Computed values

| Crystal | Symmetry | Theory | D(E_F) with spin-orbit interaction [per eV per atom] |
|---|---|---|---|
| Mo-Pt-Au compound MoPt2Au | P4/mmm | r²SCAN | 0.61 |